r2SCAN run on V2MoRh (P4/mmm, #123) finished: E_above_hull = 47 meV/atom, cohesive energy = 5.36 eV/atom, density of states at the Fermi level = 1.03 per eV per atom, band-structure Sommerfeld coefficient γ_band = 9.68 mJ/(mol K²), crystallographic density D_x = 8.97 g/cm³
r2SCAN run on Sc2PtZn2 (Cmmm, #65) finished: E_above_hull = 93 meV/atom, cohesive energy = 4.03 eV/atom, density of states at the Fermi level = 0.51 per eV per atom, band-structure Sommerfeld coefficient γ_band = 6.00 mJ/(mol K²), crystallographic density D_x = 8.08 g/cm³, heat of formation with spin-orbit effects included = -0.685 eV/atom
PBEsol+DMFT run on Cr4Mn2CAs (P-3m1) finished: electronic specific heat coefficient C_el/T = 24.736 mJ/(mol K²)
r2SCAN run on La3Pd2In3 (P-62m) finished: E_above_hull = 50 meV/atom, cohesive energy = 4.18 eV/atom, density of states at the Fermi level = 0.71 per eV per atom, band-structure Sommerfeld coefficient γ_band = 13.44 mJ/(mol K²), crystallographic density D_x = 7.61 g/cm³
r2SCAN, quasi-harmonic to first order, at constant pressure, with the electrons' part, if any run on Y9Al5S21 (R3) finished: constant-pressure heat capacity C_p at room temperature computed with the r2SCAN functional = 788 J/(mol K)
PBEsol+DMFT run on Ni6ZnPb (P-6m2, #187) finished: electronic specific heat coefficient C_el/T = 57.120 mJ/(mol K²)
r2SCAN run on Mn3Ni4Ga (I4/mmm, #139) finished: E_above_hull = 17 meV/atom, cohesive energy = 4.22 eV/atom, density of states at the Fermi level = 0.38 per eV per atom, band-structure Sommerfeld coefficient γ_band = 7.20 mJ/(mol K²), crystallographic density D_x = 7.97 g/cm³
PBEsol+DMFT run on MgTaCoAu (P4mm, #99) finished: electronic specific heat coefficient C_el/T = 9.240 mJ/(mol K²)